Calculated properties

Na$_{2}$TaVO$_{6}$ (sodium tantalum vanadium oxide) (space group P4/mmm) was studied in r²SCAN, where its net magnetic moment equals 0.00 μB/formula unit. VOF (space group P21) was studied in r2SCAN+U, where its net magnetic moment equals 0.00 μB/formula unit. Na$_{8}$Li$_{6}$Fe$_{2}$O$_{9}$ (sodium lithium iron oxide) (space group P1) was studied in r²SCAN (remark: another spin order may be lower), where its net magnetic moment equals 8.05 μB/formula unit. Within r2SCAN+U, Cu2CoO3 (space group Pmmn) is found to have a net magnetic moment of 0.00 μB/formula unit. AgAlBe2O4 (space group R-3m) was studied in HSE, where its net magnetic moment equals 0.00 μB/formula unit. Within r²SCAN, CF$_{2}$La$_{3}$N (space group P2$_{1}$/m) is found to have a net magnetic moment of 0.00 μB/formula unit. KLiSe2O7 (space group P-1) was studied in r²SCAN, where its net magnetic moment equals 0.00 μB/formula unit. K$_{3}$GaO$_{3}$ (potassium gallium oxide) (space group C2/m) was studied in HSE, where its net magnetic moment equals 0.00 μB/formula unit. Within HSE, CrGe$_{2}$Se$_{3}$ (space group Immm) (remark: another spin order may be lower) is found to have a net magnetic moment of 4.00 μB/formula unit. CuCdZnTe3 (space group Cm) was studied in r2SCAN+rVV10, where its net magnetic moment equals 0.00 μB/formula unit. Within r2SCAN+rVV10, SrGa$_{2}$As$_{2}$ (strontium gallium arsenide) (space group P2/m) is found to have a net magnetic moment of 0.00 μB/formula unit. Within r2SCAN+rVV10, CeYGa$_{2}$Br$_{2}$ (cerium yttrium gallium bromide) (space group P3m1) is found to have a net magnetic moment of 0.00 μB/formula unit. Within HSE, Mg5Hf2N6 (space group C222) is found to have a net magnetic moment of 0.00 μB/formula unit. Mn$_{3}$Pt$_{9}$B$_{5}$ (manganese platinum boride) (space group Amm2) was studied in GGA-PBE (remark: another spin order may be lower), where its net magnetic moment equals 4.22 μB/formula unit. Mn$_{6}$InGaC$_{2}$ (manganese indium gallium carbide) (space group Fm-3m) was studied in PBEsol+SOC (remark: another spin order may be lower), where its net magnetic moment equals 15.58 μB/formula unit. MnAuHg (space group P4mm) was studied in r²SCAN, where its net magnetic moment equals 0.01 μB/formula unit. Lu$_{5}$Ir$_{3}$ intermetallic (space group P6$_{3}$/mcm) was studied in r2SCAN+rVV10, where its net magnetic moment equals 0.00 μB/formula unit. Hf2Pd12Cu2I3 (space group P-4m2) was studied in r2SCAN+rVV10, where its net magnetic moment equals 0.00 μB/formula unit. Within HSE, KNbO$_{2}$ (potassium niobium oxide) (space group P6$_{3}$/mmc) is found to have a net magnetic moment of 0.00 μB/formula unit. Rb3AuO (space group Pnma) was studied in r²SCAN, where its net magnetic moment equals 0.00 μB/formula unit. Within r2SCAN0, MgHfF6 (space group Fm-3m) is found to have a net magnetic moment of 0.00 μB/formula unit. Within r2SCAN+U, FeO7ReV (space group R3) (remark: the magnetic order is undecided) is found to have a net magnetic moment of 4.0 μB/formula unit. Within CAM-B3LYP, Sr$_{2}$CrNbO$_{6}$ (strontium chromium niobium oxide) (space group C2/m) (remark: not the ground state) is found to have a net magnetic moment of 3.0 μB/formula unit. Within r2SCAN+rVV10, CoIrCl6 (space group C2/c) is found to have a net magnetic moment of 0.00 μB/formula unit. Within HSE, SnMo2O8 (space group P-3m1) is found to have a net magnetic moment of 0.00 μB/formula unit. Within r2SCAN+rVV10, CdAg2GeSe3S (space group Cm) is found to have a net magnetic moment of 0.00 μB/formula unit. Within r2SCAN+rVV10, BaMo2TeO9 (space group P21) is found to have a net magnetic moment of 0.00 μB/formula unit. Within r²SCAN, U$_{4}$MoSi$_{3}$ (uranium molybdenum silicide) (space group I4/mcm) is found to have a net magnetic moment of 0.00 μB/formula unit. Ni$_{7}$CuP$_{16}$ (nickel copper phosphide) (space group P-1) was studied in r²SCAN, where its net magnetic moment equals 0.00 μB/formula unit. Within GGA-PBE, V2TaNbO8 (space group Immm) (remark: another spin order may be lower) is found to have a net magnetic moment of 3.93 μB/formula unit. Within optB88-vdW, MgCdMn4Te6 (space group P3m1) (remark: not the ground state) is found to have a net magnetic moment of 19.96 μB/formula unit. Within WC, Mn$_{3}$Pt intermetallic (space group Pm-3n) (remark: not the ground state) is found to have a net magnetic moment of 1.57 μB/formula unit.